DFT-r2SCAN gives TiPd6Pt (P4/mmm) an optical absorption per unit volume of a small spherical particle in water between 400 and 700 nm of 10 μm²/μm³ and an optical absorption per unit volume of a small spherical particle in water between 700 and 1350 nm of 2.9 μm²/μm³.

DFT-r2SCAN gives spinel CuFeRh4S8 (F-43m) an E(VB) − E(VB−1) in the spin channel of the valence-band maximum of 0.00 eV.